Mg₂AgF₅ (space group Cmcm) | PET-MAD-S 1.6 (machine-learned potential) | E_f -3.15 eV per atom